{"compound": "BaGe", "space_group": "Cmcm, no. 63", "method": "r2SCAN", "unit cell volume [Å³]": 264.8, "number of atoms in the cell": 8}
{"compound": "HfPd4Pt4", "space_group": "I4/mmm, no. 139", "method": "r2SCAN", "unit cell volume (18 atoms) [Å³]": 279.2, "volume per atom [Å³]": 15.51}
{"compound": "NaLuS2", "space_group": "R-3m, no. 166", "method": "PET-MAD-S 1.6 (machine-learned potential)", "unit cell volume (hexagonal axes, Z = 3) [Å³]": 258.3}
{"compound": "V3Rh5", "space_group": "Amm2, no. 38", "method": "r2SCAN", "unit cell volume (Z = 2) [Å³]": 214.7}
{"compound": "Mg2Ge2PAs3", "space_group": "P1, no. 1", "method": "PET-OMAD-S (machine-learned potential)", "unit cell volume [Å³]": 191.3, "number of formula units Z": 1, "volume per atom [Å³]": 23.91}
{"compound": "BaAl2NbO6", "space_group": "I-42m", "method": "MACE-MPA-0 (machine-learned potential)", "unit cell volume [Å³]": 221.6, "number of formula units Z": 2}
{"compound": "C9Si7", "space_group": "P3m1, no. 156", "method": "r2SCAN", "unit cell volume [Å³]": 164.0, "number of formula units Z": 1}
{"compound": "Gd2O3", "space_group": "P-4m2, no. 115", "method": "PBEsol", "unit cell volume (Z = 1) [Å³]": 79.61, "volume per atom [Å³]": 15.92}
{"compound": "Sr5CuIr4O18", "space_group": "P1, no. 1", "method": "r2SCAN", "unit cell volume (Z = 1) [Å³]": 399.3}
{"compound": "VReFeSi", "space_group": "F-43m, no. 216", "method": "r2SCAN", "unit cell volume (Z = 4) [Å³]": 195.4}
{"compound": "In2O3", "space_group": "Pbcn", "method": "SevenNet-0 (machine-learned potential)", "unit cell volume (Z = 4) [Å³]": 257.2}
{"compound": "MgCN2", "space_group": "R-3m, no. 166", "method": "r2SCAN", "unit cell volume (hexagonal axes) [Å³]": 129.7, "number of atoms in the cell": 12, "volume per atom [Å³]": 10.81}
{"compound": "Pb2Zr2Se3Te3", "space_group": "Amm2", "method": "LDA", "unit cell volume (20 atoms) [Å³]": 617.9, "volume per atom [Å³]": 30.90}
{"compound": "SiSn", "space_group": "Imm2", "method": "PBE", "unit cell volume [Å³]": 335.1, "number of formula units Z": 6}
{"compound": "O3-NaTiS2", "space_group": "R-3m", "method": "r2SCAN", "unit cell volume (hexagonal axes, Z = 3) [Å³]": 221.8}
{"compound": "SrMo2O5", "space_group": "P-1, no. 2", "method": "r2SCAN", "unit cell volume (Z = 4) [Å³]": 451.5}